## C₂₀H₂₈Cu₃N₄O₁₆ (space group P1̄)
r2SCAN+rVV10 shifted to the HSE06 gap results
direct optical absorption onset E_onset at 1 μm⁻¹: 4.02 eV
calculated absorption onset energy minus bandgap: 0.01 eV
direct optical absorption onset E_onset at 10 μm⁻¹: 4.49 eV
direct absorption coefficient at 589 nm: 0.00 per μm
photovoltaic efficiency limit of a 0.5 μm film from direct optical transitions: 0.0 %

## BaBr₆CdMg (space group P3̄1c)
r2SCAN+rVV10 shifted to the HSE06 gap results
direct optical absorption onset E_onset at 1 μm⁻¹: 4.91 eV
calculated absorption onset energy minus bandgap: 0.14 eV
direct optical absorption onset E_onset at 10 μm⁻¹: 5.21 eV
direct absorption coefficient at 589 nm: 0.00 per μm
photovoltaic efficiency limit of a 0.5 μm film from direct optical transitions: 0.0 %

## LuO₄Ta (space group I4₁/a)
r2SCAN shifted to the HSE06 gap results
direct optical absorption onset E_onset at 1 μm⁻¹: 6.29 eV
calculated absorption onset energy minus bandgap: 0.25 eV
direct optical absorption onset E_onset at 10 μm⁻¹: 6.40 eV
direct absorption coefficient at 589 nm: 0.00 per μm
photovoltaic efficiency limit of a 0.5 μm film from direct optical transitions: 0.0 %

## B₃CsO₅ (space group P2₁2₁2₁)
r2SCAN shifted to the HSE06 gap results
direct optical absorption onset E_onset at 1 μm⁻¹: 7.82 eV
calculated absorption onset energy minus bandgap: 0.60 eV
direct optical absorption onset E_onset at 10 μm⁻¹: 8.48 eV
direct absorption coefficient at 589 nm: 0.00 per μm
photovoltaic efficiency limit of a 0.5 μm film from direct optical transitions: 0.0 %

## BrLaO₅Te₂ (space group I4/mmm)
r2SCAN+rVV10 shifted to the HSE06 gap results
direct optical absorption onset E_onset at 1 μm⁻¹: 3.55 eV
calculated absorption onset energy minus bandgap: 0.08 eV
direct optical absorption onset E_onset at 10 μm⁻¹: 3.96 eV
direct absorption coefficient at 589 nm: 0.00 per μm
photovoltaic efficiency limit of a 0.5 μm film from direct optical transitions: 0.9 %

## F₆GaInMg (space group P312)
r2SCAN shifted to the HSE06 gap results
direct optical absorption onset E_onset at 1 μm⁻¹: 5.06 eV
calculated absorption onset energy minus bandgap: 0.22 eV
direct optical absorption onset E_onset at 10 μm⁻¹: 5.09 eV
direct absorption coefficient at 589 nm: 0.00 per μm
photovoltaic efficiency limit of a 0.5 μm film from direct optical transitions: 0.0 %

## GaMgO₄Rh (space group P4₁22)
r2SCAN shifted to the HSE06 gap results
direct optical absorption onset E_onset at 1 μm⁻¹: 3.62 eV
calculated absorption onset energy minus bandgap: 0.48 eV
direct optical absorption onset E_onset at 10 μm⁻¹: 4.11 eV
direct absorption coefficient at 589 nm: 0.00 per μm
photovoltaic efficiency limit of a 0.5 μm film from direct optical transitions: 1.1 %

## Al₂S₄Sr (space group I422)
r2SCAN shifted to the HSE06 gap results
direct optical absorption onset E_onset at 1 μm⁻¹: 5.33 eV
calculated absorption onset energy minus bandgap: 0.38 eV
direct optical absorption onset E_onset at 10 μm⁻¹: 5.67 eV
direct absorption coefficient at 589 nm: 0.00 per μm
photovoltaic efficiency limit of a 0.5 μm film from direct optical transitions: 0.0 %

## LiPRb₂S₄ (space group P1̄)
r2SCAN+rVV10 shifted to the HSE06 gap results
direct optical absorption onset E_onset at 1 μm⁻¹: 4.17 eV
calculated absorption onset energy minus bandgap: 0.10 eV
direct optical absorption onset E_onset at 10 μm⁻¹: 4.80 eV
direct absorption coefficient at 589 nm: 0.00 per μm
photovoltaic efficiency limit of a 0.5 μm film from direct optical transitions: 0.0 %

## BrCl₄GaPb (space group C2/m)
r2SCAN+rVV10 shifted to the HSE06 gap results
direct optical absorption onset E_onset at 1 μm⁻¹: 4.47 eV
calculated absorption onset energy minus bandgap: 0.04 eV
direct optical absorption onset E_onset at 10 μm⁻¹: 4.89 eV
direct absorption coefficient at 589 nm: 0.00 per μm
photovoltaic efficiency limit of a 0.5 μm film from direct optical transitions: 0.0 %

## Cl₃RbZn (space group Cmc2₁)
r2SCAN+rVV10 shifted to the HSE06 gap results
direct optical absorption onset E_onset at 1 μm⁻¹: 5.90 eV
calculated absorption onset energy minus bandgap: 0.05 eV
direct optical absorption onset E_onset at 10 μm⁻¹: 6.50 eV
direct absorption coefficient at 589 nm: 0.00 per μm
photovoltaic efficiency limit of a 0.5 μm film from direct optical transitions: 0.0 %

## CsLaMgI6 (space group P312)
r2SCAN shifted to the HSE06 gap+SOC results
direct optical absorption onset E_onset at 1 μm⁻¹: 3.94 eV
calculated absorption onset energy minus bandgap: 0.09 eV
direct optical absorption onset E_onset at 10 μm⁻¹: 4.27 eV
direct absorption coefficient at 589 nm: 0.00 per μm
photovoltaic efficiency limit of a 0.5 μm film from direct optical transitions: 0.1 %

## C₂₀H₁₄BrClN₂O₂ (space group P1̄)
r2SCAN+rVV10 shifted to the HSE06 gap results
direct optical absorption onset E_onset at 1 μm⁻¹: 3.39 eV
calculated absorption onset energy minus bandgap: 0.04 eV
direct optical absorption onset E_onset at 10 μm⁻¹: 3.39 eV
direct absorption coefficient at 589 nm: 0.00 per μm
photovoltaic efficiency limit of a 0.5 μm film from direct optical transitions: 1.0 %

## BaCaMgO₈Si₂Sr (space group P3m1)
r2SCAN shifted to the HSE06 gap results
direct optical absorption onset E_onset at 1 μm⁻¹: 6.90 eV
calculated absorption onset energy minus bandgap: 0.26 eV
direct optical absorption onset E_onset at 10 μm⁻¹: 7.36 eV
direct absorption coefficient at 589 nm: 0.00 per μm
photovoltaic efficiency limit of a 0.5 μm film from direct optical transitions: 0.0 %

## K3Na3CdBr8 (space group R-3m)
r2SCAN+rVV10 shifted to the HSE06 gap results
direct optical absorption onset E_onset at 1 μm⁻¹: 4.74 eV
calculated absorption onset energy minus bandgap: 0.14 eV
direct optical absorption onset E_onset at 10 μm⁻¹: 5.44 eV
direct absorption coefficient at 589 nm: 0.00 per μm
photovoltaic efficiency limit of a 0.5 μm film from direct optical transitions: 0.0 %

## Ba3SeS2 (space group Immm)
r2SCAN+rVV10 shifted to the HSE06 gap results
direct optical absorption onset E_onset at 1 μm⁻¹: 3.11 eV
calculated absorption onset energy minus bandgap: 0.16 eV
direct optical absorption onset E_onset at 10 μm⁻¹: 3.42 eV
direct absorption coefficient at 589 nm: 0.00 per μm
photovoltaic efficiency limit of a 0.5 μm film from direct optical transitions: 3.2 %

## Ca₂O₆TbU (space group R3)
r2SCAN+U shifted to the HSE06 gap results
remark: 4f levels left out
direct optical absorption onset E_onset at 1 μm⁻¹: 4.28 eV
calculated absorption onset energy minus bandgap: 0.23 eV
direct optical absorption onset E_onset at 10 μm⁻¹: 5.69 eV
direct absorption coefficient at 589 nm: 0.00 per μm
photovoltaic efficiency limit of a 0.5 μm film from direct optical transitions: 0.0 %

## CeLaO₂Te (space group I4mm)
r2SCAN shifted to the HSE06 gap results
direct optical absorption onset E_onset at 1 μm⁻¹: 3.09 eV
calculated absorption onset energy minus bandgap: 0.38 eV
direct optical absorption onset E_onset at 10 μm⁻¹: 3.28 eV
direct absorption coefficient at 589 nm: 0.00 per μm
photovoltaic efficiency limit of a 0.5 μm film from direct optical transitions: 3.3 %

## F₃Li₂Rb (space group I4/mmm)
r2SCAN shifted to the HSE06 gap results
direct optical absorption onset E_onset at 1 μm⁻¹: 9.68 eV
calculated absorption onset energy minus bandgap: 0.19 eV
direct optical absorption onset E_onset at 10 μm⁻¹: 10.30 eV
direct absorption coefficient at 589 nm: 0.00 per μm
photovoltaic efficiency limit of a 0.5 μm film from direct optical transitions: 0.0 %

## CaO₃Zr (space group P4/mbm)
r2SCAN shifted to the HSE06 gap results
direct optical absorption onset E_onset at 1 μm⁻¹: 5.41 eV
calculated absorption onset energy minus bandgap: 0.54 eV
direct optical absorption onset E_onset at 10 μm⁻¹: 5.81 eV
direct absorption coefficient at 589 nm: 0.00 per μm
photovoltaic efficiency limit of a 0.5 μm film from direct optical transitions: 0.0 %

## BiAlSeCl4 (space group I-4)
r2SCAN+rVV10 shifted to the HSE06 gap results
direct optical absorption onset E_onset at 1 μm⁻¹: 3.58 eV
calculated absorption onset energy minus bandgap: 0.16 eV
direct optical absorption onset E_onset at 10 μm⁻¹: 4.20 eV
direct absorption coefficient at 589 nm: 0.00 per μm
photovoltaic efficiency limit of a 0.5 μm film from direct optical transitions: 0.9 %

## AsLi₂NaO₄ (space group Pmn2₁)
r2SCAN shifted to the HSE06 gap results
direct optical absorption onset E_onset at 1 μm⁻¹: 6.55 eV
calculated absorption onset energy minus bandgap: 0.39 eV
direct optical absorption onset E_onset at 10 μm⁻¹: 6.93 eV
direct absorption coefficient at 589 nm: 0.00 per μm
photovoltaic efficiency limit of a 0.5 μm film from direct optical transitions: 0.0 %

## Hf3TiO8 (space group I-42m)
r2SCAN shifted to the HSE06 gap results
direct optical absorption onset E_onset at 1 μm⁻¹: 5.39 eV
calculated absorption onset energy minus bandgap: 0.23 eV
direct optical absorption onset E_onset at 10 μm⁻¹: 5.51 eV
direct absorption coefficient at 589 nm: 0.00 per μm
photovoltaic efficiency limit of a 0.5 μm film from direct optical transitions: 0.0 %

## CaMg₅Se₆ (space group C2/m)
r2SCAN shifted to the HSE06 gap results
direct optical absorption onset E_onset at 1 μm⁻¹: 3.47 eV
calculated absorption onset energy minus bandgap: 0.43 eV
direct optical absorption onset E_onset at 10 μm⁻¹: 4.38 eV
direct absorption coefficient at 589 nm: 0.00 per μm
photovoltaic efficiency limit of a 0.5 μm film from direct optical transitions: 1.2 %